Simulation summary

[r²SCAN] Pd3CuGa4 [R3] (remark: metallic, and in good metals electrons carry most of the heat): bulk over shear modulus = 2.51, longitudinal sound speed = 4.78 km/s, transverse sound speed = 2.44 km/s, mean sound speed = 2.73 km/s, Debye temperature = 334 K, minimum lattice thermal conductivity = 0.90 W/(m K)
[r²SCAN] orthorhombic La₅Al₂ [Ibam] (remark: metallic, and in good metals electrons carry most of the heat): bulk over shear modulus = 2.86, longitudinal sound speed = 3.17 km/s, transverse sound speed = 1.55 km/s, mean sound speed = 1.74 km/s, Debye temperature = 164 K, minimum lattice thermal conductivity = 0.35 W/(m K)
[r²SCAN] tetragonal Sc₄ZrIr₅ [P4/mmm] (remark: metallic, and in good metals electrons carry most of the heat): bulk over shear modulus = 2.35, longitudinal sound speed = 4.80 km/s, transverse sound speed = 2.50 km/s, mean sound speed = 2.80 km/s, Debye temperature = 325 K, minimum lattice thermal conductivity = 0.83 W/(m K)
[r²SCAN] orthorhombic Sc₆AgTe₂ [Pnma] (remark: metallic, and in good metals electrons carry most of the heat): bulk over shear modulus = 1.81, longitudinal sound speed = 5.00 km/s, transverse sound speed = 2.82 km/s, mean sound speed = 3.14 km/s, Debye temperature = 326 K, minimum lattice thermal conductivity = 0.72 W/(m K)